Computed values

Compound & Space group & Case & Functional & C$_V$(298 K) from r2SCAN harmonic phonons [J/(mol K)] & experiment \\
\hline
orthorhombic Ga$_2$O$_3$ & Immm, No. 71 & - & r2SCAN, harmonic, at constant volume & 93.5 & Ga2O3 (β, C2/m): heat capacity = 92.05 J/(mol K) (300.79 K, corrected for impurities) \\
monoclinic Y$_3$Se$_2$S$_2$ & C2/m, No. 12 & - & r2SCAN, harmonic, at constant volume & 163.8 & - \\
rhombohedral Sr$_2$CuO$_2$Cl & R$\bar{3}$m, No. 166 & element: Cu & r2SCAN, harmonic, at constant volume & 130.8 & - \\
B4CN4 & R-3c & - & r2SCAN+rVV10, harmonic, at constant volume & 86.4 & - \\
orthorhombic TiGe & Pnma, No. 62 & - & r2SCAN, harmonic, at constant volume & 45.4 & - \\
monoclinic In$_3$AlN$_4$ & Cm, No. 8 & - & r2SCAN, harmonic, at constant volume & 148.0 & - \\
cubic Ge$_{10}$Se$_3$ & Im$\bar{3}$, No. 204 & - & r2SCAN+rVV10, harmonic, at constant volume & 302 & - \\
orthorhombic Na$_2$GeO$_3$ & Cmc2$_1$, No. 36 & - & r2SCAN, harmonic, at constant volume & 117.6 & - \\
monoclinic GeO$_2$ & C2/m, No. 12 & - & r2SCAN, harmonic, at constant volume & 50.7 & GeO2 (hexagonal, P3121): heat capacity = 12.412 cal/(mol K) (298 K) \\
orthorhombic Zn$_3$Hf$_2$O$_7$ & Cmc2$_1$, No. 36 & - & r2SCAN, harmonic, at constant volume & 239 & - \\
monoclinic TiSe$_3$ & P2$_1$/m, No. 11 & - & r2SCAN+rVV10, harmonic, at constant volume & 93.6 & - \\
rhombohedral Sc$_2$Pt$_6$B & R$\bar{3}$m, No. 166 & - & r2SCAN, harmonic, at constant volume & 206.1 & - \\
ThZrBi & I4/mmm & - & r2SCAN+rVV10, harmonic, at constant volume & 72.9 & - \\
tetragonal Lu$_2$InSi$_2$ & P4/mbm, No. 127 & - & r2SCAN, harmonic, at constant volume & 116.0 & - \\
cubic Cs$_3$YF$_6$ & Ia$\bar{3}$, No. 206 & - & r2SCAN+rVV10, harmonic, at constant volume & 231 & - \\
orthorhombic Cs$_3$KHf$_2$O$_6$ & Ama2, No. 40 & - & r2SCAN, harmonic, at constant volume & 256 & - \\
monoclinic In$_2$Zr$_3$Te$_6$ & C2/m, No. 12 & element: In & r2SCAN, harmonic, at constant volume & 268 & - \\
hexagonal Th$_3$TlC$_2$ & P6$_3$/mmc, No. 194 & - & r2SCAN, harmonic, at constant volume & 138.0 & - \\
hexagonal Sc$_2$Nb$_2$AlC$_3$ & P6$_3$/mmc, No. 194 & element: Al & r2SCAN, harmonic, at constant volume & 153.6 & - \\
Ti4MoN2 & I4/mmm & - & r2SCAN, harmonic, at constant volume & 142.1 & - \\
dimorphite (As$_4$S$_3$) & - & - & r2SCAN+rVV10, harmonic, at constant volume & 158.2 & - \\
BaAu2SiSe4 & I222 & - & r2SCAN+rVV10, harmonic, at constant volume & 188.0 & - \\
Sc2AsS & R-3m & - & r2SCAN, harmonic, at constant volume & 91.6 & - \\
tetragonal Ho$_2$Cu$_4$As$_5$ & I4/mmm, No. 139 & - & r2SCAN+rVV10, harmonic, at constant volume & 263 & - \\
triclinic Cr$_6$O$_{11}$ & P$\bar{1}$, No. 2 & element: O & r2SCAN, harmonic, at constant volume & 304 & - \\
La2SnTe & P4/mmm & - & r2SCAN, harmonic, at constant volume & 97.6 & - \\
trigonal Th$_3$SeS$_2$ & P$\bar{3}$m1, No. 164 & - & r2SCAN, harmonic, at constant volume & 139.8 & - \\
tetragonal Ag$_4$CuI$_5$ & I$\bar{4}$, No. 82 & element: Ag & r2SCAN+rVV10, harmonic, at constant volume & 245 & - \\
hexagonal PdCd$_2$Ga & P6$_3$/mmc, No. 194 & - & r2SCAN, harmonic, at constant volume & 96.8 & - \\
ZnAlON & Pmc21 & - & r2SCAN, harmonic, at constant volume & 69.6 & - \\
orthorhombic Na$_2$CuVO$_4$ & Pmn2$_1$, No. 31 & - & r2SCAN, harmonic, at constant volume & 158.4 & - \\
MgAl2O4 spinel & Fd-3m & - & r2SCAN, harmonic, at constant volume & 114.8 & heat capacity = 113 J/(mol K) (spinel) \\